alpha-cristobalite SiO2 [P41212], at 1.5 GPa
functional: PBEsol
lowest zone-center optical phonon frequency (negative if imaginary): 71.77 1/cm
average linear thermal expansion coefficient at 300 K: 18.71 ×10⁻⁶ K⁻¹
Grüneisen constant γ at 300 K: 0.546
C_p at 300 K: 45.21 J/(mol K)
standard entropy at 298.15 K: 44.64 J/(mol K)
experiment: SiO2 (alpha-quartz, P3121) at ambient pressure: Grüneisen parameter = 0.703 (298 K); SiO2 (cristobalite (low-temperature form), P41212) at ambient pressure: heat capacity = 10.56 cal/(mol K) (298 K); SiO2 (α-cristobalite, P41212) at ambient pressure: linear thermal expansion coefficient = 12.5 10⁻⁶/K (293 to 373 K), standard entropy = 43.4 J/(mol K) (298 K)

antiperovskite Sc3InB [Pm-3m]
functional: PBEsol
lowest zone-center optical phonon frequency (negative if imaginary): 116.7 1/cm
average linear thermal expansion coefficient at 300 K: 9.062 ×10⁻⁶ K⁻¹
Grüneisen constant γ at 300 K: 1.185
C_p at 300 K: 114.85 J/(mol K)
standard entropy at 298.15 K: 153.35 J/(mol K)

AlB2-type ScB2 [P6/mmm]
functional: PBEsol
lowest zone-center optical phonon frequency (negative if imaginary): 427.7 1/cm
average linear thermal expansion coefficient at 300 K: 5.652 ×10⁻⁶ K⁻¹
basal-plane linear expansion coefficient α_⊥ at 300 K: 4.309 ×10⁻⁶ K⁻¹
CTE ∥ c at 300 K: 8.339 ×10⁻⁶ K⁻¹
Grüneisen constant γ at 300 K: 1.235
C_p at 300 K: 48.84 J/(mol K)
experiment: linear thermal expansion coefficient = 7.1 10⁻⁶/K (293 to 873 K, average over directions), linear thermal expansion coefficient = 4.9 10⁻⁶/K (along c, 303 to 1373 K)

alpha-Sc
functional: PET-OMAD-S (machine-learned potential)
lowest zone-center optical phonon frequency (negative if imaginary): 135.3 1/cm
average linear thermal expansion coefficient at 300 K: 8.436 ×10⁻⁶ K⁻¹
Grüneisen constant γ at 300 K: 0.731
C_p at 300 K: 23.98 J/(mol K)
standard entropy at 298.15 K: 34.72 J/(mol K)
experiment: linear thermal expansion coefficient = 10.2 10⁻⁶/K (hexagonal), Grüneisen parameter = 1.17, heat capacity = 25.52 J/(mol K) (hexagonal), standard entropy = 34.64 J/(mol K) (hexagonal, 298.15 K)

Nb2BAs [P63/mmc]
functional: PET-OMAD-S (machine-learned potential)
lowest zone-center optical phonon frequency (negative if imaginary): 116.0 1/cm
average linear thermal expansion coefficient at 300 K: 6.244 ×10⁻⁶ K⁻¹
Grüneisen constant γ at 300 K: 1.420
C_p at 300 K: 84.00 J/(mol K)
standard entropy at 298.15 K: 91.92 J/(mol K)

TlGaPAs [R3m]
functional: PET-OMAD-S (machine-learned potential)
lowest zone-center optical phonon frequency (negative if imaginary): 41.45 1/cm
average linear thermal expansion coefficient at 300 K: 6.604 ×10⁻⁶ K⁻¹
basal-plane linear expansion coefficient α_⊥ at 300 K: 2.203 ×10⁻⁶ K⁻¹
CTE ∥ c at 300 K: 15.41 ×10⁻⁶ K⁻¹
Grüneisen constant γ at 300 K: 0.746
C_p at 300 K: 93.16 J/(mol K)

Fe2ZrSi2 [I4/mmm]
functional: PBEsol
lowest zone-center optical phonon frequency (negative if imaginary): 161.7 1/cm
average linear thermal expansion coefficient at 300 K: 6.895 ×10⁻⁶ K⁻¹
Grüneisen constant γ at 300 K: 1.537
C_p at 300 K: 108.85 J/(mol K)
standard entropy at 298.15 K: 117.35 J/(mol K)

SrPd2P2 [I4/mmm]
functional: PET-OMAD-S (machine-learned potential)
lowest zone-center optical phonon frequency (negative if imaginary): 88.45 1/cm
average linear thermal expansion coefficient at 300 K: 14.67 ×10⁻⁶ K⁻¹
Grüneisen constant γ at 300 K: 2.198
C_p at 300 K: 119.70 J/(mol K)
standard entropy at 298.15 K: 168.15 J/(mol K)